Within r2SCAN, the 193Ir Mössbauer spectrum of Sc3IrGa3Ge2 (space group P-62m) is found to have an isomer shift against Ir metal (Ir) of 0.50 mm/s.
Within r2SCAN, iridium-193 Mössbauer spectra of IrMgBa (space group P4/nmm) is found to have an isomer shift against Ir metal (Ir) of 1.77 mm/s.
Iridium-193 Mössbauer spectra of IrFe₃ (space group Immm) was studied in r2SCAN, where its isomer shift against Ir metal (Ir) equals 0.66 mm/s.
Within r2SCAN, iridium-193 Mössbauer spectra of Al₄PdIrY₂ (space group Amm2) is found to have an isomer shift against Ir metal (Ir) of 0.99 mm/s.